compound  space group  theory  remark  result
hexagonal Mg2Ni  -  EAM (force field)  doubtful: it relaxed to a cell whose proportions differ from the given one's by over 8%  cell volume V 345.6 Å³; number of atoms in the cell 18; volume per atom 19.20 Å³
MnRuCoGa  R3m  SevenNet-l3i5 (machine-learned potential)  -  unit cell volume (hexagonal axes) 152.2 Å³; number of formula units Z 3
FeNiTi2O6  R3  SevenNet-0 (machine-learned potential)  -  volume of the conventional unit cell (hexagonal axes) 319.5 Å³; number of formula units Z 3; volume per atom 10.65 Å³
Rh2Ir2Si3As  Pc  r²SCAN  -  unit cell volume 231.2 Å³; number of formula units Z 2